First-principles data

[r2SCAN meta-GGA] Fe6Ga6Mn (#71): volume per atom = 14 Å^3/atom
[GGA-PBEsol] As2BaSrZn (#36) (remark: without LO-TO splitting): highest phonon wavenumber at q = 0 (without LO–TO splitting) = 188 cm-1
[r2SCAN with HSE06 band edges] BeTe(001) covered by AuZn (remark: this method failed its lab check): n-type Schottky barrier height = 1.74 eV, p-type Schottky barrier height = 0.67 eV
[SevenNet-0 (machine-learned potential)] AgBa2NPt (#123): bulk elastic modulus = 76 GPa
[r2SCAN meta-GGA] CoHf2N (#63), -1.6% [010] uniaxial strain: maximum distance from Co to its first-shell neighbors = 2.835 angstrom, strain averaged over the two transverse directions = 0.503 %
[r2SCAN+rVV10] SiSn4Te6 (#9): me* = 1.00 m_e
[HSE06 hybrid DFT] zinc-blende OZn, Li interstitial defect: (+/0) defect level above the top of the valence band = 2.37 eV, (+/0) defect level below the bottom of the conduction band = 0.03 eV; vs lab value: OZn (P63mc): defect level below the conduction band = 0.05 eV (for Li, donor, interstitial)
[PBEsol+D3(BJ)] Au2GaInZn (#156): electronic density of states near the Fermi level (within about 0.2 eV) = 0.338 states/eV per atom
[r2SCAN meta-GGA] Pd4PtSc (#65): volume per atom = 15 Å^3/atom
[r2SCAN+rVV10] Ag2PbNpCl8 (P-1): me* = 48.00 m_e
[r2SCAN with HSE06 band edges] AlNOZn (#26), Si substitutional on Al: (+/0) defect level above the top of the valence band = 3.40 eV, (+/0) defect level below the bottom of the conduction band = 0.05 eV
[r2SCAN meta-GGA] P13Re6 (#148): Re 5d orbital occupancy per atom = 6.1, DOS-weighted average of E − EF over occupied Re 5d states = -3.03 eV, P 3p orbital occupancy per atom = 3.4, DOS-weighted average of E − EF over occupied P 3p states = -4.10 eV
[r2SCAN+U+rVV10] O5VW (#12), (001) slab: γ_surf = 0.5 J/m^2
[r2SCAN+U] MgCr3O(PO4)3 (P21/m): energy above the hull (EAH) = 66 meV atom⁻¹, mass density = 3.49 g/cc
[r2SCAN+rVV10 with HSE06 band edges] BiAsSe3 (R3m), As vacancy (remark: further charges may be stable): (+/3-) defect level above the top of the valence band = 0.28 eV, (+/3-) defect level below the bottom of the conduction band = 0.49 eV
[r2SCAN meta-GGA] Ag3BiCd2O6 (#12), (110) slab, terminated by a half-occupied layer of Ag over O: outward displacement of the outermost Ag atoms relative to the slab centre = -1.09 angstrom
[r2SCAN+rVV10] cubic Cu(111) on a tetragonal NaMgAs(001) substrate (remark: this method failed a lab check: work of separation): ideal work of separation (W_sep) = 0.717 J/m^2
[r2SCAN+rVV10 shifted to the HSE06 gap] C16H16O2 (#14): calculated absorption onset relative to the band gap = 0.16 eV, absorption threshold for vertical transitions at α = 10 μm⁻¹ = 1.72 eV, η_max of an ideal 0.5 μm thick solar cell (direct transitions only) = 24.9 %
[r2SCAN meta-GGA] AsGeTi (#129): bulk elastic modulus = 122 GPa
[r2SCAN+rVV10] K2MgSe4Zr (#10): energy above the hull (EAH) = 0.0 meV atom⁻¹, E_coh = 4.12 eV/atom, mass density = 4.09 g/cc
[r2SCAN meta-GGA] AsCs2F6Tl (#225): average volume of cesium atoms by Bader partitioning = 36.5 Å³, average volume of thallium atoms by Bader partitioning = 27.0 Å³, average volume of arsenic atoms by Bader partitioning = 10.8 Å³, average volume of fluorine atoms by Bader partitioning = 16.3 Å³
[r2SCAN+U] Cl6KNpV (#163): site-projected magnetic moment of Np = 3.71 μB, site-projected magnetic moment of V = 2.51 μB
[SevenNet-l3i5 (machine-learned potential)] TiAl2 (Cmmm), Mn substituting for Al (site 1 of 3), 1 in 24: substitutional energy = 0.5 eV
[r2SCAN+rVV10] AlGe3O8 (#65), (010) slab: γ_surf = 1.4 J/m^2